{"compound": "VCuF6", "space_group": "P-1, #2", "method": "r2SCAN meta-GGA", "C_v(50 K) [J/(mol K)]": 30.4, "C_v(100 K) [J/(mol K)]": 77.6, "C_v(200 K) [J/(mol K)]": 135.2, "C_v(298 K) [J/(mol K)]": 163.2, "C_v(600 K) [J/(mol K)]": 188.8, "C_v(1000 K) [J/(mol K)]": 195.2}
{"compound": "Hf2NiRuSb2", "space_group": "I-42d", "method": "r2SCAN meta-GGA", "C_v(50 K) [J/(mol K)]": 41.4, "C_v(100 K) [J/(mol K)]": 97.8, "C_v(200 K) [J/(mol K)]": 133.2, "C_v(298 K) [J/(mol K)]": 141.6, "C_v(600 K) [J/(mol K)]": 147.6, "C_v(1000 K) [J/(mol K)]": 148.8}
{"compound": "AgCrTe2", "space_group": "R3m", "method": "r2SCAN+rVV10", "C_v(50 K) [J/(mol K)]": 45.6, "C_v(100 K) [J/(mol K)]": 75.2, "C_v(200 K) [J/(mol K)]": 92.0, "C_v(298 K) [J/(mol K)]": 96.0, "C_v(600 K) [J/(mol K)]": 98.8, "C_v(1000 K) [J/(mol K)]": 99.6}
{"compound": "Mg2SnO4", "space_group": "Pbam", "method": "r2SCAN meta-GGA", "C_v(50 K) [J/(mol K)]": 10.5, "C_v(100 K) [J/(mol K)]": 41.3, "C_v(200 K) [J/(mol K)]": 99.4, "C_v(298 K) [J/(mol K)]": 130.2, "C_v(600 K) [J/(mol K)]": 161.0, "C_v(1000 K) [J/(mol K)]": 169.4}
{"compound": "PdNa2C2", "space_group": "P-3m1, #164", "method": "r2SCAN meta-GGA", "C_v(50 K) [J/(mol K)]": 30.0, "C_v(100 K) [J/(mol K)]": 61.5, "C_v(200 K) [J/(mol K)]": 91.0, "C_v(298 K) [J/(mol K)]": 103.0, "C_v(600 K) [J/(mol K)]": 114.5, "C_v(1000 K) [J/(mol K)]": 119.5}
{"compound": "BiSr3As", "space_group": "Pmmn, #59", "method": "r2SCAN+rVV10", "C_v(50 K) [J/(mol K)]": 67.5, "C_v(100 K) [J/(mol K)]": 103.5, "C_v(200 K) [J/(mol K)]": 118.5, "C_v(298 K) [J/(mol K)]": 122.0, "C_v(600 K) [J/(mol K)]": 124.0, "C_v(1000 K) [J/(mol K)]": 124.5}
{"compound": "CuZnCr4S8", "space_group": "F-43m", "method": "r2SCAN meta-GGA", "C_v(50 K) [J/(mol K)]": 49, "C_v(100 K) [J/(mol K)]": 153, "C_v(200 K) [J/(mol K)]": 270, "C_v(298 K) [J/(mol K)]": 309, "C_v(600 K) [J/(mol K)]": 339, "C_v(1000 K) [J/(mol K)]": 346}
{"compound": "AuNa2KO2", "space_group": "Pnnm, #58", "method": "r2SCAN meta-GGA", "C_v(50 K) [J/(mol K)]": 40.8, "C_v(100 K) [J/(mol K)]": 81.0, "C_v(200 K) [J/(mol K)]": 118.2, "C_v(298 K) [J/(mol K)]": 132.0, "C_v(600 K) [J/(mol K)]": 144.6, "C_v(1000 K) [J/(mol K)]": 147.6}
{"compound": "LiSr3IrO6", "space_group": "C2/c", "method": "r2SCAN meta-GGA", "C_v(50 K) [J/(mol K)]": 40, "C_v(100 K) [J/(mol K)]": 109, "C_v(200 K) [J/(mol K)]": 190, "C_v(298 K) [J/(mol K)]": 227, "C_v(600 K) [J/(mol K)]": 261, "C_v(1000 K) [J/(mol K)]": 270}
{"compound": "NbCoLaCaO6", "space_group": "Pc, #7", "method": "r2SCAN+U", "C_v(50 K) [J/(mol K)]": 31, "C_v(100 K) [J/(mol K)]": 88, "C_v(200 K) [J/(mol K)]": 165, "C_v(298 K) [J/(mol K)]": 201, "C_v(600 K) [J/(mol K)]": 235, "C_v(1000 K) [J/(mol K)]": 244}
{"compound": "defect chalcopyrite cadmium gallium telluride (CdGa2Te4)", "method": "r2SCAN+rVV10", "C_v(50 K) [J/(mol K)]": 81.2, "C_v(100 K) [J/(mol K)]": 133.0, "C_v(200 K) [J/(mol K)]": 161.7, "C_v(298 K) [J/(mol K)]": 168.7, "C_v(600 K) [J/(mol K)]": 172.9, "C_v(1000 K) [J/(mol K)]": 174.3}
{"compound": "VHfSi2O7", "space_group": "C2, #5", "method": "r2SCAN+U", "C_v(50 K) [J/(mol K)]": 23, "C_v(100 K) [J/(mol K)]": 69, "C_v(200 K) [J/(mol K)]": 141, "C_v(298 K) [J/(mol K)]": 184, "C_v(600 K) [J/(mol K)]": 241, "C_v(1000 K) [J/(mol K)]": 261}
{"compound": "AcBrClF", "space_group": "R3m, #160", "method": "r2SCAN+rVV10", "C_v(50 K) [J/(mol K)]": 36.4, "C_v(100 K) [J/(mol K)]": 66.8, "C_v(200 K) [J/(mol K)]": 88.0, "C_v(298 K) [J/(mol K)]": 94.0, "C_v(600 K) [J/(mol K)]": 98.4, "C_v(1000 K) [J/(mol K)]": 99.2}
{"compound": "BaLaAuSe3", "space_group": "Cmcm", "method": "r2SCAN+rVV10", "C_v(50 K) [J/(mol K)]": 77.4, "C_v(100 K) [J/(mol K)]": 121.2, "C_v(200 K) [J/(mol K)]": 141.6, "C_v(298 K) [J/(mol K)]": 145.8, "C_v(600 K) [J/(mol K)]": 148.8, "C_v(1000 K) [J/(mol K)]": 149.4}
{"compound": "Sr3SiP4", "space_group": "Pnma, #62", "method": "r2SCAN meta-GGA", "C_v(50 K) [J/(mol K)]": 52.0, "C_v(100 K) [J/(mol K)]": 112.8, "C_v(200 K) [J/(mol K)]": 164.0, "C_v(298 K) [J/(mol K)]": 180.8, "C_v(600 K) [J/(mol K)]": 194.4, "C_v(1000 K) [J/(mol K)]": 197.6}
{"compound": "CuGa5Se8", "space_group": "P-42m", "method": "r2SCAN meta-GGA", "C_v(50 K) [J/(mol K)]": 116, "C_v(100 K) [J/(mol K)]": 228, "C_v(200 K) [J/(mol K)]": 308, "C_v(298 K) [J/(mol K)]": 330, "C_v(600 K) [J/(mol K)]": 344, "C_v(1000 K) [J/(mol K)]": 347}
{"compound": "Cs2PtCl4", "space_group": "P4/mmm", "method": "r2SCAN+rVV10", "C_v(50 K) [J/(mol K)]": 82.6, "C_v(100 K) [J/(mol K)]": 125.3, "C_v(200 K) [J/(mol K)]": 156.8, "C_v(298 K) [J/(mol K)]": 165.9, "C_v(600 K) [J/(mol K)]": 172.2, "C_v(1000 K) [J/(mol K)]": 173.6}
{"compound": "KH3Cl4", "space_group": "R-3c, #167", "method": "r2SCAN meta-GGA", "C_v(50 K) [J/(mol K)]": 73.6, "C_v(100 K) [J/(mol K)]": 106.4, "C_v(200 K) [J/(mol K)]": 132.8, "C_v(298 K) [J/(mol K)]": 149.6, "C_v(600 K) [J/(mol K)]": 170.4, "C_v(1000 K) [J/(mol K)]": 183.2}
{"compound": "clinopyroxene CaZnGe2O6", "space_group": "C2/c", "method": "r2SCAN meta-GGA", "C_v(50 K) [J/(mol K)]": 27, "C_v(100 K) [J/(mol K)]": 80, "C_v(200 K) [J/(mol K)]": 151, "C_v(298 K) [J/(mol K)]": 187, "C_v(600 K) [J/(mol K)]": 229, "C_v(1000 K) [J/(mol K)]": 241}
{"compound": "Ag2SrGeSe2S2", "space_group": "C2, #5", "method": "r2SCAN meta-GGA", "C_v(50 K) [J/(mol K)]": 88.0, "C_v(100 K) [J/(mol K)]": 140.0, "C_v(200 K) [J/(mol K)]": 177.6, "C_v(298 K) [J/(mol K)]": 188.8, "C_v(600 K) [J/(mol K)]": 196.8, "C_v(1000 K) [J/(mol K)]": 198.4}
{"compound": "LuCsS2", "space_group": "P63/mmc, #194", "method": "r2SCAN+rVV10", "C_v(50 K) [J/(mol K)]": 36.0, "C_v(100 K) [J/(mol K)]": 65.6, "C_v(200 K) [J/(mol K)]": 88.0, "C_v(298 K) [J/(mol K)]": 94.0, "C_v(600 K) [J/(mol K)]": 98.4, "C_v(1000 K) [J/(mol K)]": 99.2}
{"compound": "L10 manganese aluminum (MnAl)", "method": "r2SCAN meta-GGA", "C_v(50 K) [J/(mol K)]": 5.0, "C_v(100 K) [J/(mol K)]": 21.2, "C_v(200 K) [J/(mol K)]": 38.8, "C_v(298 K) [J/(mol K)]": 44.4, "C_v(600 K) [J/(mol K)]": 48.4, "C_v(1000 K) [J/(mol K)]": 49.4}
{"compound": "MgAg2GeO4", "space_group": "I-4, #82", "method": "r2SCAN meta-GGA", "C_v(50 K) [J/(mol K)]": 50.4, "C_v(100 K) [J/(mol K)]": 84.8, "C_v(200 K) [J/(mol K)]": 132.0, "C_v(298 K) [J/(mol K)]": 157.6, "C_v(600 K) [J/(mol K)]": 185.6, "C_v(1000 K) [J/(mol K)]": 194.4}
{"compound": "Ga2GeO5", "space_group": "Cmcm, #63", "method": "r2SCAN meta-GGA", "C_v(50 K) [J/(mol K)]": 17.6, "C_v(100 K) [J/(mol K)]": 55.2, "C_v(200 K) [J/(mol K)]": 112.0, "C_v(298 K) [J/(mol K)]": 144.8, "C_v(600 K) [J/(mol K)]": 181.6, "C_v(1000 K) [J/(mol K)]": 192.8}